monoclinic HfVO4 in P2/c by r2SCAN+U, quasi-harmonic to first order, at constant pressure, with the electrons' part, if any → C_P (r²SCAN+U, T = 300 K) 111.0 J/(mol K)
trigonal Nb2W in P-3m1 by PBEsol+DMFT → Sommerfeld coefficient γ 7.569 mJ/(mol K²)
monoclinic PtPdSn in C2/m by PBEsol+DMFT → Sommerfeld coefficient γ 3.069 mJ/(mol K²)
scheelite-type ZrGeO4 by r2SCAN meta-GGA → α_V/3 (300 K) 4.293 ×10⁻⁶ K⁻¹, Grüneisen parameter at 300 K 1.029, C_p at 300 K 107.34 J/(mol K), S(298.15 K) 93.24 J/(mol K)